HSE06 predicts that Cs2KHTe2O8 (C2/m) has a conventional cell volume of 590.3 Å³, a number of formula units Z of 2 and a volume per atom of 21.08 Å³.
PBE gives B1 GeC a conventional cell volume of 84.04 Å³ and a number of formula units Z of 4.
CHGNet 0.3.0 (machine-learned potential) gives dhcp Al (P63/mmc) a conventional cell volume of 66.34 Å³ and a number of atoms in the cell of 4.
PET-MAD-S 1.6 (machine-learned potential) predicts that Ga2Se2Te (I41md) has a conventional cell volume (20 atoms) of 580.0 Å³.
PET-OMat-S (machine-learned potential) predicts that tetragonal Al6 Nb1 Ni4 Ta1 (I4/mmm) has a conventional cell volume of 325.8 Å³ and a number of formula units Z of 2.
PET-OMat-S (machine-learned potential) predicts that rhombohedral Pb1 S1 Sn1 Te1 (R3m) has a conventional cell volume (hexagonal axes) of 359.9 Å³ and a number of formula units Z of 3.
HSE06 predicts that CsRbCu4Cl4I2 (Pm) has a conventional cell volume of 355.0 Å³ and a number of formula units Z of 1.
r2SCAN predicts that tetragonal Ca2 Ga3 Pd4 Sn1 (P-4m2) has a conventional cell volume of 196.4 Å³, a number of formula units Z of 1 and a volume per atom of 19.64 Å³.